First-principles data

formula, space group, method, energy of formation [eV/atom]
HgBeSe2, I-42d, r2SCAN meta-GGA, -0.57
Mg3Pd2PtGa3, P-62m, DFT (PBEsol), -0.61
Ag2MnAsS4, I-4, r2SCAN meta-GGA, -0.32
Ni5Al2, Cccm, r2SCAN meta-GGA, -0.36
MoSn15Ge16Si31N, P1, r2SCAN meta-GGA, 0.15
ZrGe16Si15S48, P1, r²SCAN+D4, -0.57
HgZnSn2P4, I-42m, r²SCAN+rVV10, -0.13
Ge2TcSi21O48, P1, r2SCAN meta-GGA, -2.81
CaSn3Cl8, R-3m, r²SCAN+rVV10, -1.54
V4Ru5Ga, P4/mmm, r2SCAN meta-GGA, -0.38
C16H12N8PdPtS4, C2/m, r²SCAN+rVV10, 0.17
NiPt2Zn, P4/mmm, PET-OMat-S (machine-learned potential), -0.32
PdAlTe4, P2/m, r²SCAN+rVV10, -0.35
GeSb3Se6, R3, optB86b-vdW, -0.14
TlCuFe2Se2S2, P2, r2SCAN meta-GGA, -0.48
Ca2YNi6Zn9, P6/mmm, r2SCAN meta-GGA, -0.35